{"formula": "Li2PdBr6", "sg": "P-31m", "case": "freestanding sheet, 1 layer", "xc": "r2SCAN+D3(BJ)", "cleavage energy [J/m²]": 0.2}
{"formula": "BSe", "sg": "Fmm2", "case": "freestanding sheet, 4 layers", "xc": "rVV10", "cleavage energy [J/m²]": 0.4}
{"formula": "AsS2", "sg": "C2", "case": "sheet, 3 layers", "xc": "rVV10", "cleavage energy [J/m²]": 0.4}
{"formula": "HfSbS4", "sg": "C2/m", "case": "freestanding sheet, 1 layer", "xc": "r2SCAN+D3(BJ)", "cleavage energy [J/m²]": 0.3}
{"formula": "WMoSTe3", "sg": "P2_1/m", "case": "freestanding sheet, 1 layer", "xc": "r2SCAN+rVV10", "cleavage energy [J/m²]": 0.3}
{"formula": "Ag2HfCl6", "sg": "P-31m", "case": "freestanding sheet, 4 layers", "xc": "rVV10", "cleavage energy [J/m²]": 0.2}
{"formula": "Hf3ZrS8", "sg": "R-3m", "case": "freestanding sheet, 1 layer", "xc": "HSE06+D3", "cleavage energy [J/m²]": 0.2}
{"formula": "HfTiS4", "sg": "C2/m", "case": "freestanding sheet, 2 layers", "xc": "r2SCAN+rVV10", "cleavage energy [J/m²]": 0.3}
{"formula": "SiTe", "sg": "Cmc21", "case": "sheet, 1 layer", "xc": "rVV10", "cleavage energy [J/m²]": 0.4}
{"formula": "InGaSTe", "sg": "R3m", "case": "freestanding sheet, 2 layers", "xc": "PET-MAD-S 1.6+D3(BJ) (machine-learned potential)", "cleavage energy [J/m²]": 0.3}
{"formula": "PdPS", "sg": "Pbcn", "case": "freestanding sheet, 1 layer", "xc": "r2SCAN+D3(BJ)", "cleavage energy [J/m²]": 0.5}
{"formula": "IrNi3Se8", "sg": "P-3m1", "case": "freestanding sheet, 3 layers", "xc": "r2SCAN+rVV10", "cleavage energy [J/m²]": 0.6}